Simulation summary

Ti2TaNbN4 [I4/mmm]
functional: MACE-MPA-0 (machine-learned potential)
V/N: 10.2 A^3/atom